Calculated properties

r2SCAN meta-GGA predicts that Pd$_2$HfIn (P4/mmm, #123) has an EFG V$_{zz}$ (Pd) of -7.35 ×10²¹ V/m², an EFG asymmetry (Pd) of 0.00, a magnitude of the Pd quadrupole coupling constant of 117 MHz, a highest zero-field quadrupole resonance frequency of the Pd nuclei of 35.2 MHz, an EFG V$_{zz}$ (Hf) of 7.63 ×10²¹ V/m² and an EFG asymmetry (Hf) of 0.00.
r2SCAN meta-GGA gives Nb$_2$BAs (P6$_3$/mmc, #194) an average Bader charge of Nb of 1.35 e, an average Bader charge of B of -1.60 e and an average Bader charge of As of -1.09 e.
HSE06 with spin–orbit coupling predicts that hole transport in C$_9$H$_7$NaO$_7$ (P$\bar{1}$, #2) has a S at carrier concentration 1e+18 cm⁻³ and T = 300 K of 654 uV/K, a S at carrier concentration 1e+19 cm⁻³ and T = 300 K of 455 uV/K, a S at carrier concentration 1e+20 cm⁻³ and T = 300 K of 257 uV/K and a S at carrier concentration 1e+21 cm⁻³ and T = 300 K of 66 uV/K.
r2SCAN+rVV10 gives PdAsTe$_4$ (P2/m, #10) an interband part of Im ε(ω) at a photon energy of 0.5 eV of 50, an interband part of Im ε(ω) at a photon energy of 0.75 eV of 45, an interband part of Im ε(ω) at a photon energy of 1 eV of 32, an interband part of Im ε(ω) at a photon energy of 1.25 eV of 30, an interband part of Im ε(ω) at a photon energy of 1.5 eV of 30 and an interband part of Im ε(ω) at a photon energy of 2 eV of 24.
r2SCAN meta-GGA gives MnP-type cobalt arsenide a ρ of 8.42 g cm⁻³, an energy above the convex hull of competing phases of 17 meV atom⁻¹, an energy of cohesion of 3.99 eV atom⁻¹ and a Fermi-level density of states of 0.35 per eV per atom. Experiment gives CoAs (Pnma) a density of 8.22 g/cm³ (300 K).
r2SCAN+rVV10 gives Rb$_2$SrPaSe$_4$ (P2/m, #10) a largest spin magnetic moment in an atom-centered sphere of 0.98 Bohr magnetons.
r2SCAN meta-GGA gives SrGaO(BO$_3$) (Pccn, #56) an rms displacement of B along the a axis at 298 K of 0.086 Å, a r.m.s. amplitude of vibration of boron parallel to the b axis at 298 K of 0.102 Å, a √⟨u_c²⟩ of B at 298 K of 0.096 Å, an rms displacement of O along the a axis at 298 K of 0.111 Å, a r.m.s. amplitude of vibration of oxygen parallel to the b axis at 298 K of 0.122 Å and a √⟨u_c²⟩ of O at 298 K of 0.100 Å.
r2SCAN meta-GGA predicts that Ca$_2$N$_2$F (C2/c, #15) (at 300 K) (remark: metallic, and in good metals electrons carry most of the heat; the lattice part leaves out scattering by electrons, so may be too high) has an intragrain lattice thermal conductivity along a for a grain size of 100 nm of 4.6 W/m-K, a phonon thermal conductivity in the b direction inside one 100 nm grain of 5.3 W/m-K and a κ$_L$ along c in a single 100 nm grain of 7.1 W/m-K.
r2SCAN+U gives FeSc$_2$VO$_6$ (P1, #1) an upper-bound estimate of the polarization reversal barrier E$_b$ of 153 meV atom⁻¹.
DFT-LDA predicts that C16H22Br6F2As2Sn (P-1) has a theoretical minimum vertical band gap of 1.498 eV.
r2SCAN meta-GGA predicts that Sr$_2$(NO$_3$)(OH)$_3$ (P$\bar{6}$2m, #189) has an effective hole mass parallel to the ab plane of 32 m_e and a m$_h$* along c of 2.2 m_e.
r2SCAN meta-GGA predicts that Ti$_2$PdAg (P4/mmm, #123) has a mean magnitude of the group velocity on the Fermi surface of 3.200 10⁵ m/s.
r2SCAN meta-GGA gives YNi$_2$Pt$_3$ (P6/mmm, #191) (remark: metallic, and in good metals electrons carry most of the heat) a bulk-to-shear modulus ratio of 2.35, a longitudinal sound velocity of 4.77 km/s, a v$_t$ of 2.48 km/s, an average sound velocity of 2.78 km/s, a Θ$_D$ of 327 K and a minimum phonon thermal conductivity of 0.85 W/m-K.
r2SCAN meta-GGA predicts that the (11$\bar{2}$0) surface plane of Be$_2$Hf (P6/mmm, #191) (5.6 Å film) has an E$_{surf}$ of 2.68 J/m2.
rev-vdW-DF2 gives Pd$_8$Te (I4/mmm, #139) (remark: doubtful: it includes the strain energy of another functional's geometry) an enthalpy of formation of -0.13 eV atom⁻¹.
r2SCAN meta-GGA predicts that SrNiGe (Pnma, #62) has a B$_0$ of 52 GPa.